Simulation summary

Crystal  Symmetry  System  Theory  Result
Al₂Te₄O₁₁  P2₁/c, monoclinic  -  r2SCAN meta-GGA  formation energy -1.7 eV/atom
CdTl₄Sb₄Te  R3m, rhombohedral  -  vdW-DF2  formation energy 0.1 eV/atom
Tl2BeGeTe4  I-42m  -  DD-r2SCANH with spin-orbit coupling  calculated band gap 0.8 eV
SrSbO₂F  P2₁/m, monoclinic  300 K  r2SCAN meta-GGA  lattice thermal conductivity within one 100 nm grain (a) 1.1 W/(m K); lattice thermal conductivity within one 100 nm grain (b) 3.4 W/(m K); lattice thermal conductivity within one 100 nm grain (c) 1.4 W/(m K)